G₀W₀@r2SCAN (with r2SCAN's spin-orbit coupling added) gives Lu₂CaO₄ in R3̄m a calculated Eg^dir (G0W0+SOC) of 6.17 eV and a calculated difference between the direct and fundamental band gaps (G0W0+SOC) of 0.00 eV.

G₀W₀@r2SCAN (with r2SCAN's spin-orbit coupling added) gives Ge₄Se₃I₂ in P3̄m1 a calculated Eg^dir (G0W0+SOC) of 0.86 eV and a calculated difference between the direct and fundamental band gaps (G0W0+SOC) of 0.00 eV.

G₀W₀@r2SCAN (with r2SCAN's spin-orbit coupling added) predicts that AgRaTeF in P4/nmm has a calculated Eg^dir (G0W0+SOC) of 2.29 eV and a calculated difference between the direct and fundamental band gaps (G0W0+SOC) of 0.00 eV.

G₀W₀@r2SCAN (with r2SCAN's spin-orbit coupling added) predicts that galena (PbS) in Fm-3m has a calculated Eg^dir (G0W0+SOC) of 0.49 eV and a calculated difference between the direct and fundamental band gaps (G0W0+SOC) of 0.00 eV.

G₀W₀@r2SCAN (with r2SCAN's spin-orbit coupling added) gives Bi₂O₂S in Pnnm a calculated Eg^dir (G0W0+SOC) of 1.76 eV and a calculated difference between the direct and fundamental band gaps (G0W0+SOC) of 0.39 eV.

G₀W₀@r2SCAN (with r2SCAN's spin-orbit coupling added) gives RbCl₃ in P4/mmm a calculated Eg^dir (G0W0+SOC) of 4.43 eV and a calculated difference between the direct and fundamental band gaps (G0W0+SOC) of 0.00 eV.

G₀W₀@r2SCAN (with r2SCAN's spin-orbit coupling added) gives ScLuN₂ in R3̄m a calculated Eg^dir (G0W0+SOC) of 1.74 eV and a calculated difference between the direct and fundamental band gaps (G0W0+SOC) of 0.85 eV.